Simulation summary

| crystal | symmetry | case | method | cleavage energy [J/m2] |
|---|---|---|---|---|
| I1 O1 Sc1 | No. 12 | nanosheet, layer count 1 | rVV10 | 0.29 |
| B2 O9 S2 | No. 5 | nanosheet, thickness of 3 layers | HSE06+D3 | 0.17 |
| Zr3VS8 | R-3m | sheet, 1 layer | rVV10 | 0.35 |
| Br4 Cr1 Li1 | No. 10 | nanosheet, layer count 1 | r2SCAN+rVV10 | 0.23 |
| S1 Se1 Sn1 | No. 15 | nanosheet, thickness of 3 layers | r2SCAN+D3(BJ) | 0.32 |
| Ga1 Se2 | No. 2 | nanosheet, thickness of 4 layers | PET-MAD-S 1.6+D3(BJ) (machine-learned potential) | 0.30 |
| ordered Zr$_{0.5}$Ti$_{0.5}$SeTe | No. 6 | nanosheet, layer count 1 | rVV10 | 0.41 |
| Ce1 H2 O6 P2 | No. 164 | nanosheet, thickness of 3 layers | rVV10 | 0.30 |
| Hf2 S6 Ti1 | No. 162 | nanosheet, thickness of 2 layers | rev-vdW-DF2 | 0.35 |
| P1 S2 Ti2 | No. 166 | nanosheet, thickness of 2 layers | r2SCAN+D3(BJ) | 0.52 |
| SiC | R3m | sheet, 2 layers | rVV10 | 0.48 |
| ordered Sn$_{0.5}$Ge$_{0.5}$Bi$_{2}$Te$_{4}$ | No. 10 | nanosheet, layer count 1 | r2SCAN+rVV10 | 0.30 |
| ordered Hf$_{0.8}$Ti$_{0.2}$S$_{0.2}$Se$_{1.8}$ | No. 8 | nanosheet, thickness of 2 layers | HSE06+D3 | 0.26 |
| Sr2CaI6 | C2/m | sheet, 2 layers | rVV10 | 0.22 |
| As1 S2 Sb2 | No. 12 | nanosheet, thickness of 2 layers | rVV10 | 0.60 |
| ordered Hf$_{0.5}$Zr$_{0.5}$S$_{0.5}$Se$_{1.5}$ | No. 8 | nanosheet, layer count 1 | PET-OMat-S+D3(BJ) (machine-learned potential) | 0.42 |
| Hf2SeTe3 | Pm | sheet, 3 layers | rVV10 | 0.42 |
| LaI3 | Cmcm | sheet, 3 layers | rVV10 | 0.32 |
| Fe1 Ta1 Te2 | No. 156 | nanosheet, layer count 1 | r2SCAN+D3(BJ) | 0.41 |
| As1 Br1 S1 | No. 11 | nanosheet, thickness of 3 layers | PET-OMAD-S+D3(BJ) (machine-learned potential) | 0.40 |
| Se8 Ta1 Zr3 | No. 12 | nanosheet, layer count 1 | rVV10 | 0.42 |
| Cl3 V1 | No. 162 | nanosheet, thickness of 2 layers | rVV10 | 0.29 |
| Cr1 Cu2 Se4 | No. 111 | nanosheet, layer count 1 | r2SCAN+rVV10 | 0.33 |
| Hf3 Se10 Ta2 | No. 12 | nanosheet, layer count 1 | r2SCAN+D3(BJ) | 0.39 |